Simulation summary

Crystal, Space group, System, Method, Longest distance from Sn to its first shell of neighbours [Å], Strain normal to the (001) plane [%]
Sn2ZrF8, C2/m, -1.2% biaxial strain in the (001) plane, rVV10, 2.437, 1.851